Calculated properties

We ran DFT-LDA on GaAuO2 (P4/mmm, tetragonal) and found that its cell volume V is 49.98 Å³ and its number of atoms in the cell is 4.
We ran HSE on AgKRbP (P2_1/m, monoclinic) and found that its cell volume V is 242.3 Å³ and its number of atoms in the cell is 8.
We ran r2SCAN+rVV10 on TlF (Fm-3m, cubic) and found that its cell volume V (Z = 4) is 167.5 Å³ and its volume per atom is 20.94 Å³.
We ran GGA-PBEsol on chalcopyrite InCuTe2 and found that its cell volume V is 473.8 Å³ and its number of formula units Z is 4.
When Sn4S5 (I4/m, tetragonal) is calculated with GGA-PBEsol, the cell volume V (Z = 2) is 429.2 Å³.
We ran r²SCAN on InZnLa3 (Cmcm, orthorhombic) and found that its cell volume V (Z = 4) is 619.8 Å³.
We ran r2SCAN+rVV10 on PbY2At2 (R-3m, rhombohedral) and found that its cell volume V (hexagonal axes) is 553.4 Å³, its number of atoms in the cell is 15 and its volume per atom is 36.89 Å³.
We ran GGA-PBEsol on TiHf2Hg (P4/mmm, tetragonal) and found that its cell volume V is 78.74 Å³ and its number of formula units Z is 1.
When SrGeF6 (Fm-3m, cubic) is calculated with SCAN+rVV10, the cell volume V (Z = 4) is 589.6 Å³ and the volume per atom is 18.43 Å³.
We ran r²SCAN on Be2BaP2 (I4/mmm, tetragonal) and found that its cell volume V (10 atoms) is 181.0 Å³.
We ran PET-OMat-S (machine-learned potential) on Zn3CdMg2Se6 (P3m1, trigonal) and found that its cell volume V (12 atoms) is 309.0 Å³.
We ran r²SCAN on MgHg4Te5 (I-4) and found that its cell volume V is 701.0 Å³ and its number of atoms in the cell is 20.
We ran r²SCAN on Hf5C2 (R-3m, rhombohedral) and found that its cell volume V (hexagonal axes) is 1067 Å³ and its number of atoms in the cell is 63.
When GaSeI (C2/m, monoclinic) is calculated with r2SCAN+D3(BJ), the cell volume V (12 atoms) is 382.7 Å³ and the volume per atom is 31.89 Å³.
When Ba2Zn3Si (P-6m2) is calculated with PET-OMAD-S (machine-learned potential), the cell volume V is 160.2 Å³, the number of formula units Z is 1 and the volume per atom is 26.70 Å³.
When Pd2Lu7Te2 (Imm2, orthorhombic) is calculated with r2SCAN+rVV10, the cell volume V is 550.7 Å³ and the number of formula units Z is 2.
When AuCoSn2 (P3m1) is calculated with PET-OMat-S (machine-learned potential), the cell volume V is 241.1 Å³ and the number of formula units Z is 3.
When CsPH2 (Imm2, orthorhombic) is calculated with r2SCAN+rVV10, the cell volume V is 205.8 Å³ and the number of formula units Z is 2.
When Sn2Rb2O3 (C2/m, monoclinic) is calculated with r²SCAN, the cell volume V (Z = 4) is 652.1 Å³.
When TiGe15Te8Se8 (P1, triclinic) is calculated with r²SCAN, the cell volume V (32 atoms) is 823.0 Å³ and the volume per atom is 25.72 Å³.
We ran GGA-PBEsol on NbTaCN (R3m, rhombohedral) and found that its cell volume V (hexagonal axes) is 130.0 Å³ and its number of atoms in the cell is 12.
We ran HSE06+D3 on Ag2InGaSe4 (I-4) and found that its cell volume V is 406.7 Å³, its number of atoms in the cell is 16 and its volume per atom is 25.42 Å³.
We ran GGA-PBEsol on CuPt2Si (P4/mmm, tetragonal) and found that its cell volume V is 54.14 Å³ and its number of atoms in the cell is 4.
We ran r²SCAN on Zn6Au12Mg (R-3, rhombohedral) and found that its cell volume V (hexagonal axes, Z = 3) is 935.9 Å³ and its volume per atom is 16.42 Å³.
We ran r²SCAN on Ir5La8Ba (C2/m, monoclinic) and found that its cell volume V (28 atoms) is 950.3 Å³.
We ran r2SCAN+rVV10 on HgCsPO4 (C2, monoclinic) and found that its cell volume V (Z = 2) is 267.0 Å³ and its volume per atom is 19.07 Å³.
When CdCSe3 (R-3c, rhombohedral) is calculated with GGA-PBEsol, the cell volume V (hexagonal axes) is 686.2 Å³, the number of atoms in the cell is 30 and the volume per atom is 22.87 Å³.
We ran MACE-MPA-0 (machine-learned potential) on Sn2Ni2Cu3Ag (Amm2, orthorhombic) and found that its cell volume V (16 atoms) is 235.7 Å³.
We ran r²SCAN on SnTiNi2 (P4/mmm, tetragonal) and found that its cell volume V (4 atoms) is 58.04 Å³.
When Ca4BaSb4 (Cmce, orthorhombic) is calculated with r2SCAN+rVV10, the cell volume V is 1189 Å³ and the number of formula units Z is 4.
We ran LDA+U on Cd4S3Se (P3m1) and found that its cell volume V is 198.1 Å³, its number of atoms in the cell is 8 and its volume per atom is 24.76 Å³.
When SrB2ZrS3O3 (P1, triclinic) is calculated with PBE0-1/3, the cell volume V is 166.1 Å³ and the number of atoms in the cell is 10.